TiSiC2 (P-4m2)
functional: DFT-PBE
directional harmonic mean hole mass ⟨1/m_h*⟩⁻¹: 1.214 mₑ

rhombohedral MgCaO2 (R-3m)
functional: DFT-PBEsol
directional harmonic mean hole mass ⟨1/m_h*⟩⁻¹: 0.882 mₑ
Hill-averaged shear modulus G_H: 86.74 GPa
Hill-averaged Young's modulus: 213.6 GPa
C11: 241.4 GPa
C12: 81.65 GPa